HSE06+SOC run on Zr2Ni2AlSb (I-42d), holes finished: Seebeck coefficient at 600 K and a carrier concentration of 1e+18 cm⁻³ = 548 uV/K, Seebeck coefficient at 600 K and a carrier concentration of 1e+19 cm⁻³ = 572 uV/K, Seebeck coefficient at 600 K and a carrier concentration of 1e+20 cm⁻³ = 378 uV/K, Seebeck coefficient at 600 K and a carrier concentration of 1e+21 cm⁻³ = 188 uV/K
r2SCAN+rVV10 run on Na(110) grown on Pd7Se4(100) finished: interfacial work of separation = 1.67 J/m², minimum distance across the interface d_min = 2.66 Å, ΔΦ (Na relative to Pd7Se4) = -2.05 eV
HSE run on Ba2Lu2O5 (P4/mmm) finished: clamped-ion dielectric permittivity ε(∞) = 3.76, index of refraction = 1.94, linear birefringence = 0.022, optical reflectivity at photon energies below E_g = 0.102, electronic polarisability = 17.7 Å³ per formula unit
r²SCAN run on NbGa2Al (I-4m2) finished: phonon cutoff energy = 41 meV
r2SCAN+rVV10 run on InBrF (C2/m) finished: hole effective mass at 2° from [101] = 0.53 m_0, hole effective mass at 7° from [10−1] = 3.2 m_0, m_h* (∥ b) = 5.6 m_0
r2SCAN+rVV10 run on Na3Tl4AgI8 (R-3m) finished: formation energy relative to the convex hull = 33 meV/atom, cohesive energy (E_coh) = 2.65 eV per atom, density ρ = 5.74 g/cm^3, formation energy with SOC = -0.873 eV per atom
r2SCAN+U run on Cu3NiO(PO4)2 (P21/c) finished: per-atom electron population of the occupied O(2p) states = 5.1, mean energy of the filled oxygen 2p states measured from the valence band edge = -3.43 eV
r²SCAN run on Ba4Ir2Ga3 (C2/m) finished: plasma frequency = 2.53 eV, RMS Fermi velocity = 3.76 ×10⁵ m/s, product of electrical resistivity ρ and carrier mean free path λ = 31.0 ×10⁻¹⁶ Ω m², smallest principal plasma frequency = 2.02 eV, largest principal plasma frequency = 3.29 eV, product of bulk resistivity and mean free path (ρ_0λ) along the optimal axis = 20.2 ×10⁻¹⁶ Ω m²
r²SCAN run on Na2AgAsSeS3 (Cm) finished: computed minimum direct band gap = 1.250 eV
r²SCAN run on MgNiCuZn (F-43m) finished: minimum Mg–Cu interatomic distance = 2.56 Å, minimum Mg–Ni interatomic distance = 2.56 Å, minimum Ni–Zn interatomic distance = 2.56 Å
r2SCAN+U run on Ti2V4O9 (P-3c1) (remark: without scattering by spins) finished: κ_ph,a (300 K, r2SCAN+U BTE) = 15.51 W/m·K, lattice contribution to the thermal conductivity along b at 300 K (Peierls–Boltzmann equation, r2SCAN with a Hubbard U correction) = 15.51 W/m·K, κ_L along c at 300 K (r2SCAN+U, phonon BTE) = 14.10 W/m·K, largest eigenvalue of κ_lat (r2SCAN+U, phonon BTE, T = 300 K) = 15.51 W/m·K, κ_l,avg (300 K, isotopically pure, BTE, r²SCAN+U) = 15.23 W/m·K
r2SCAN+rVV10 shifted to the HSE06 gap run on BaSrPb2Br8 (Pmmm) finished: direct-transition absorption onset at α = 1 × 10⁴ cm⁻¹ = 3.76 eV, computed optical absorption onset relative to E_g = 0.23 eV, direct-transition absorption onset at α = 10 × 10⁴ cm⁻¹ = 4.62 eV, direct-transition absorption coefficient α(589 nm) = 0.00 per μm, ideal solar cell efficiency η (thickness L = 0.5 μm, direct absorption) = 0.4 %
r²SCAN run on Cu2SiO3 (Imm2) finished: mean Bader atomic volume of copper = 12.2 Å3, mean Bader atomic volume of silicon = 2.9 Å3, mean Bader atomic volume of oxygen = 13.1 Å3
r²SCAN run on CoSi (Pnma) finished: lowest optical phonon frequency at Γ (imaginary shown as negative) = 153.2 cm-1
r²SCAN run on IrPd5Zn6 (Cmmm) finished: mean atoms-in-molecules (AIM) charge on Ir = -0.85 e, mean atoms-in-molecules (AIM) charge on Pd = -0.44 e, mean atoms-in-molecules (AIM) charge on Zn = 0.51 e
DD-RSH-CAM with spin-orbit coupling run on Sr6CdHf(BO3)6 (R-3) finished: computed E_g^dir − E_g (DD-RSH-CAM) = 0.09 eV
r²SCAN run on rutile PbO2 finished: shear elastic modulus = 49 GPa
r²SCAN run on Cu2TiS3 (Cc) finished: minimum Ti–S interatomic distance = 2.25 Å, minimum Cu–S interatomic distance = 2.28 Å
HSE run on quadruple perovskite AgCu3V4O12 finished: computed E_g (direct) = 1.24 eV
r2SCAN+SOC run on MnIrPtGa (I-4m2) finished: anisotropy constant K = 11.9 MJ/m³, magnetic anisotropy energy (MAE) = 4.2 meV per magnetic atom
HSE run on Sr2Nb2O7 (C2/m), on the lattice of Ca2Nb2O7 finished: computed minimum direct band gap = 5.748 eV; vs measured: unstrained Sr2Nb2O7 (layered perovskite, Cmc21): band gap 3.9 eV
r²SCAN run on YScAuZn (F-43m) finished: ε_1 at 633 nm = -2.0, imaginary part of the dielectric function at 633 nm = 9.6
r²SCAN run on TaV2B (Cmcm) finished: absolute value of the nuclear quadrupole coupling constant of vanadium = 3.20 MHz, highest zero-field quadrupole resonance frequency of the V nuclei = 0.623 MHz, electric field gradient V_zz at B = 0.25 ×10²¹ V/m², asymmetry parameter of the electric field gradient at B = 0.62, absolute value of the nuclear quadrupole coupling constant of boron = 0.246 MHz, highest zero-field quadrupole resonance frequency of the B nuclei = 0.131 MHz
r²SCAN run on La6Ge3N2 (I4/mmm) (remark: metallic, and in good metals electrons carry most of the heat) finished: Pugh's ratio B/G = 2.18, longitudinal speed of sound = 4.13 km/s, transverse elastic wave velocity v_t = 2.21 km/s, average sound speed v_avg = 2.47 km/s, T_D = 244 K, κ_L,min = 0.52 W/m·K